[r²SCAN+U shifted to the HSE06 gap] MnO(SO4) (P-1): refractive index extrapolated to infinite wavelength = 2.90, electronic contribution to the dielectric constant = 8.39, optical constant n at 589 nm = 2.14, long-wavelength refractive-index anisotropy = 2.073, birefringence Δn at 589 nm = 0.220, E_onset (direct absorption, α = 1/μm) = 0.89 eV
[r²SCAN] YAl (Cmcm): average spin moment m_s per Y site including the moments it induces = 0.28 Bohr magnetons
[r²SCAN] MgPd₄Ga₂Al (R3̄m): unscreened plasma frequency = 6.84 eV, root-mean-square Fermi velocity = 9.19 ×10⁵ m/s, resistivity–mean free path product (ρλ) = 10.3 ×10⁻¹⁶ Ω m², ħω_p,min = 5.73 eV, maximum plasma frequency = 7.33 eV, ρλ along the most favorable axis = 9.14 ×10⁻¹⁶ Ω m²
[WC] zinc-blende BeS: conduction-band effective mass = 0.36 m_e
[r²SCAN shifted to the HSE06 gap] KCa7Si3O12F3 (P31c): E_onset (direct absorption, α = 1/μm) = 7.06 eV, theoretical excess of the optical onset over the energy gap = 0.48 eV, E_onset (direct absorption, α = 10/μm) = 7.72 eV, coefficient of direct absorption for 589 nm light = 0.00 per μm, ideal PCE at 0.5 μm absorber thickness (direct transitions only) = 0.0 %
[HSE] Ga2ZnGeO6 (R3): ρ = 6.379 g cm⁻³, average distance from each atom to its closest neighbor = 1.908 Å, lattice parameter a = 4.992 Å, lattice parameter c = 13.51 Å, average nearest-neighbor distance at the 6-coordinate Ga site = 2.000 Å
[HSE] CsNaHgS2 (Cmme): theoretical electronic band gap = 3.47 eV
[r²SCAN] CaRhCu₄ (F4̄3m): minimum Cu–Cu interatomic distance = 2.45 Å, Ca–Cu nearest-neighbor distance = 2.89 Å, Rh–Cu nearest-neighbor distance = 2.89 Å
[r²SCAN+rVV10] Cs₂MnF₄ (I4/mmm) (remark: not the ground state): formation enthalpy = -3.03 eV/atom
[r²SCAN+rVV10] Fd-3m YRh2(111) on P63/mmc Nb2GaC(0001): work of separation = 3.79 J/m², shortest interatomic distance across the interface = 2.64 Å, work function of YRh₂ minus that of Nb₂GaC = -1.44 eV
[HSE06 + spin-orbit coupling] CaRh₂Ge₂ (I4/mmm): S (undoped, τ ∝ 1/DOS, 300 K) = 1 μV K⁻¹, S (undoped, τ ∝ 1/DOS, 600 K) = 2 μV K⁻¹, S (undoped, τ ∝ 1/DOS, 900 K) = 3 μV K⁻¹
[r²SCAN] Ag6ZnIn (R-3): indium electric field gradient (V_zz) = -5.62 ×10²¹ V/m², EFG asymmetry parameter η at the In site = 0.00, absolute value of eQV_zz/h at the indium nucleus = 105 MHz, In NQR frequency ν_NQR (highest line) = 17.5 MHz
[HSE] CrV₃P₄ (Pm), -1% isotropic strain within the (001) plane: theoretical electronic band gap = 0.00 eV
[HSEsol] rock-salt KBr: shear modulus of a randomly oriented polycrystal = 8.49 GPa, Young's modulus (isotropic average) = 21.6 GPa, isotropic transverse contraction ratio = 0.273, second-order elastic constant C11 = 37.8 GPa, second-order elastic constant C12 = 4.9 GPa, second-order elastic constant C13 = 4.9 GPa; vs experimental value: shear modulus 7.9 GPa (rock salt, single crystal, 300 K, Hill average of single-crystal constants, ultrasonic pulse), Young's modulus 27 GPa, Poisson's ratio 0.28 (polycrystal, 298 K), C11 34.6 GPa (adiabatic), C12 5.7 GPa (295 K)
[HSE] RbLi₃Cd₄F₁₂ (Im3̄): theoretical direct band gap = 5.72 eV, theoretical E_g^SOC = 5.62 eV
[r²SCAN+U shifted to the HSE06 gap] NiTi2O5 (C2/c): refractive index extrapolated to infinite wavelength = 2.28, electronic contribution to the dielectric constant = 5.19, optical constant n at 589 nm = 2.37, long-wavelength refractive-index anisotropy = 0.087, birefringence Δn at 589 nm = 0.097, reciprocal dispersive power = 20